First-principles data

Q: What does r²SCAN give for Hf3MnN (space group Cmcm)?
A: The formation energy is -0.8 eV per atom.

Q: What does r²SCAN give for Ac3Ga5SiO14 (space group P3)?
A: The Vzz at the Ac nucleus is 21.2 ×10²¹ V/m², the Ac-site field-gradient asymmetry parameter is 0.95, the Vzz at the Si nucleus is -1.70 ×10²¹ V/m² and the Si-site field-gradient asymmetry parameter is 0.00.

Q: What does r²SCAN give for Na2TiTeO6 (space group R-3)?
A: The lowest optical phonon frequency at Γ (imaginary shown as negative) is 74.64 cm-1.

Q: What does r²SCAN give for the V3Pt/GaAs(001) interface?
A: The interface energy E_int is 0.83 J m-2.

Task: estimate the r²SCAN result for Zr3GaN (space group Cmcm).
Answer: unscreened free-electron (Drude) plasma energy 3.84 eV, smallest eigenvalue of the unscreened plasma frequency tensor 2.22 eV, lowest-energy plasmon 16.23 eV, fraction of incident sunlight absorbed by an opaque specimen 48 %, daylight transmittance of a 10 nm film 28 % and spectral width of the hyperbolic regime 0.00 eV

Task: estimate the r²SCAN result for CaY5 (space group Amm2).
Answer: electron count per formula unit in the interstitial region 0.07

Task: estimate the r²SCAN result for Ba2Pt2Zn (space group Fdd2).
Answer: intensity reflection coefficient at 450 nm 39 %, intensity reflection coefficient at 550 nm 41 %, intensity reflection coefficient at 633 nm 47 % and intensity reflection coefficient at 650 nm 48 %

Q: What does r2SCAN+U give for Ba2MnPtO6 (space group P-3m1)?
A: The valence-band hole effective mass within the ab plane is 5.6 m_e and the c-axis hole effective mass is 1.8 m_e.